CuCdZn2O4 in P3m1 | MACE-MPA-0 (machine-learned potential) | volume of the conventional unit cell (Z = 1) 106.2 Å³ | volume per atom 13.28 Å³
MgAuC3N3 in C2/m | r²SCAN | volume of the conventional unit cell 522.9 Å³ | number of formula units Z 4
PtK2SeS in C2/c | r²SCAN | volume of the conventional unit cell (20 atoms) 513.8 Å³
TlCaBr3 (thallium calcium bromide) in Pnma | r2SCAN+rVV10 | volume of the conventional unit cell (Z = 4) 652.8 Å³ | volume per atom 32.64 Å³